{"compound": "CaZnOTe", "space_group": "P63mc", "method": "TM", "hole mass (harmonic mean over directions) [m_e]": 0.324}
{"compound": "Mg2 N3 Ta1", "space_group": "C2/m, No. 12", "method": "PBEsol", "hole mass (harmonic mean over directions) [m_e]": 0.503, "shear modulus (Hill average) [GPa]": 142.8, "Young's modulus (Hill average) [GPa]": 343.9, "energy relative to the C2/c structure [meV/atom]": -28.74, "Poisson's ratio (Hill average)": 0.204}
{"compound": "Mg2GeSiN4", "space_group": "I-4", "method": "PBEsol", "remark": "doubtful", "hole mass (harmonic mean over directions) [m_e]": 1.381}
{"compound": "Ba1 Pb2 Te3", "space_group": "P-3m1, No. 164", "system": "+1% (0001) biaxial strain, out-of-plane dimension fixed", "method": "LDA", "hole mass (harmonic mean over directions) [m_e]": 0.327, "median energy of the optical transitions [eV]": 2.683}